crystal	symmetry	functional	resistivity at 300 K of a square wire 8 nm wide in r2SCAN [μΩ cm]
NaHg₂	P6/mmm, hexagonal	DFT-r2SCAN	29.8
Heusler Rh2CuSn	Fm-3m	DFT-r2SCAN	26.4